Computed values

La2RuCu2 (C2/m) by DFT (r2SCAN) → unit-cell volume 454.2 Å³, number of formula units Z 4, volume per atom 22.71 Å³
Pt4GeSn (P-6m2) by DFT (PBEsol) → unit-cell volume 96.24 Å³, number of formula units Z 1, volume per atom 16.04 Å³
WNb3Si4 (Pm) by DFT (PBE) → unit-cell volume 122.3 Å³, number of atoms in the cell 8
TiWN2 (P3m1) by DFT (PBEsol) → unit-cell volume 46.56 Å³, number of formula units Z 1, volume per atom 11.64 Å³
Zn4Bi2O (I4/mmm) by DFT (PBEsol) → unit-cell volume 268.1 Å³, number of formula units Z 2
ScAlAs2 (P3m1) by DFT-LDA → unit-cell volume (Z = 1) 98.85 Å³
LuCoC2 (Amm2) by vdW-DF3-opt2 → unit-cell volume (8 atoms) 89.92 Å³
Hf3N4 (I-43d) by DFT (PBEsol) → unit-cell volume (Z = 4) 427.7 Å³
GaAl4As3N2 (R3m) by PET-OMAD-S (machine-learned potential) → unit-cell volume (hexagonal axes, 30 atoms) 527.6 Å³, volume per atom 17.59 Å³
Co2TlSe2 (I4/mmm) by DFT (PBEsol) → unit-cell volume (Z = 2) 188.4 Å³
NbMnRu2 (C2/m) by DFT (PBEsol) → unit-cell volume (Z = 2) 113.9 Å³, volume per atom 14.24 Å³
ThAsTe (P4/nmm) by PET-OMat-S (machine-learned potential) → unit-cell volume (6 atoms) 165.5 Å³
HgBeS2 (I-42d) by r2SCAN+rVV10 → unit-cell volume (16 atoms) 303.5 Å³
Nb4MoGa (P4/mcc) by DFT (PBEsol) → unit-cell volume (12 atoms) 207.9 Å³, volume per atom 17.32 Å³
Zr2MoRh (Fm-3m) by DFT-LDA → unit-cell volume (Z = 4) 272.2 Å³, volume per atom 17.01 Å³
LaNi2Au3Sb4 (Pc) by r2SCAN+rVV10 → unit-cell volume (80 atoms) 1691 Å³